Within r2SCAN, Ta2AlC (R3m, #160) is found to have a states at Fermi level with spin-orbit coupling of 0.35 per eV per atom and a cohesive energy with spin-orbit coupling of 7.14 eV/atom. Within r2SCAN, Hf2Zn2In (P4/mbm, #127) is found to have an electrons per atom (filled shells, Hf 5d) of 3.5, a band centre from the Fermi level (filled shells, Hf 5d) of -2.14 eV, an electrons per atom (filled shells, Zn 3d) of 9.9, a band centre from the Fermi level (filled shells, Zn 3d) of -7.65 eV, an electrons per atom (filled shells, In 5s) of 1.1 and a band centre from the Fermi level (filled shells, In 5s) of -6.58 eV. B20 manganese monogermanide (temp. 300 K) was studied in r2SCAN, where its cubic forces at classical thermal displacements percent of harmonic equals 21, its four phonon percent of heat carrying phonons scattering equals 5 and its tunnelling percent of conductivity equals 5. Within r2SCAN, Y3RuIn (Fmmm, #69) is found to have a width of hyperbolic range of 0.00 eV and a mean interband ε2 from 800 to 2500 nm of 38. Within PBEsol, MgAg4Sn (F-43m, #216) is found to have a volume of 19 Å³/atom. Within HSE06, Ag2Al7 (P-31m, #162) is found to have a calculated band gap of 0.0 eV. Within HSE06, Na2LiVBr6 (R3) is found to have a calculated band gap of 2.6 eV. Within r2SCAN, Sr2LaZn (P4mm, #99) is found to have a log moment slope with log volume of -0.22 and a hydrostatic bulk modulus of 20.9 GPa.